First-principles data

compound, symmetry, theory, result
RbAuO2, "Cmcm, orthorhombic", r2SCANh, cell volume 343.7 Å³; number of atoms in the cell 16; volume per atom 21.48 Å³
NiAs-type titanium monosulfide, -, PBEsol, cell volume (Z = 2) 57.06 Å³; volume per atom 14.27 Å³
ScOs2, Fd-3m, HSE06, cell volume 393.5 Å³; number of formula units Z 8
SrIr2Si2, "I4/mmm, tetragonal", r2SCAN+rVV10, cell volume 176.0 Å³; number of atoms in the cell 10
Au2In2B, "Immm, orthorhombic", HSE06, cell volume 193.5 Å³; number of formula units Z 2
U2Nb, P6/mmm, PBEsol, cell volume (3 atoms) 55.35 Å³; volume per atom 18.45 Å³
Ta12NiRh3, "Fm-3, cubic", r2SCAN, cell volume 1078 Å³; number of atoms in the cell 64
PdNi2Cu2In, P3m1, r2SCAN, cell volume 78.93 Å³; number of formula units Z 1
Rb2Ni3S4, "Fmmm, orthorhombic", PBEsol, cell volume (Z = 4) 777.2 Å³
PtSnTe, "Pca21, orthorhombic", r2SCAN+rVV10, cell volume (Z = 4) 276.7 Å³
Ag2BeSiS4, "I-4, tetragonal", r2SCAN, cell volume (16 atoms) 305.8 Å³
ordered Sn0.5Ge0.5, "P-6m2, hexagonal", GFN1-xTB (tight binding), cell volume (8 atoms) 226.5 Å³; volume per atom 28.31 Å³
In2AsSb, "P3m1, trigonal", PBE+D3, cell volume 130.1 Å³; number of formula units Z 1
In2Al2NP3, "Amm2, orthorhombic", r2SCAN, cell volume 320.5 Å³; number of atoms in the cell 16; volume per atom 20.03 Å³
ZnSeF, "C2, monoclinic", r2SCAN, cell volume 251.8 Å³; number of formula units Z 4
Hg3SeTe2, I-4m2, PBEsol, cell volume 390.9 Å³; number of atoms in the cell 12; volume per atom 32.57 Å³
β-ditantalum hydride, -, SCAN, cell volume 75.84 Å³; number of atoms in the cell 6
Pb2SSe, R-3m, CHGNet 0.3.0 (machine-learned potential), cell volume (hexagonal axes) 343.6 Å³; number of formula units Z 3
high-temperature La2WO6, -, r2SCAN, cell volume 814.9 Å³; number of formula units Z 6
MgB12C2, C2/c, r2SCAN, cell volume 442.8 Å³; number of formula units Z 4; volume per atom 7.380 Å³
Na2HgSnSe4, "I-42m, tetragonal", PET-OMAD-S (machine-learned potential), cell volume 393.0 Å³; number of formula units Z 2; volume per atom 24.56 Å³
Ba2Ta2O7, "Cmcm, orthorhombic", r2SCAN, cell volume (Z = 4) 651.2 Å³; volume per atom 14.80 Å³
InPb2, "I4/mmm, tetragonal", r2SCAN, cell volume (Z = 2) 178.5 Å³
HgZn2SeTe2, "P3m1, trigonal", PBEsol, cell volume 168.5 Å³; number of atoms in the cell 6